DFT results

r2SCAN+rVV10 run on LiGa(NH₂)₄ (P2₁, #4) finished: S_vib at 50 K = 18 J/(mol K), S_vib at 100 K = 52 J/(mol K), S_vib at 200 K = 119 J/(mol K), S_vib at 298 K = 179 J/(mol K), S_vib at 600 K = 323 J/(mol K), S_vib at 1000 K = 454 J/(mol K)
r²SCAN run on WB2 (R-3m) finished: distance to the convex hull = 18 meV/atom, energy of cohesion = 7.13 eV/atom, D(EF) = 0.11 per eV per atom, unrenormalized Sommerfeld coefficient γ0 = 0.75 mJ/(mol K²), theoretical density = 11.92 g/cm³, formation energy E_f calculated with spin–orbit coupling (SOC) = -0.339 eV/atom; vs expt.: WB2 (hexagonal): density 12.75 g/cm³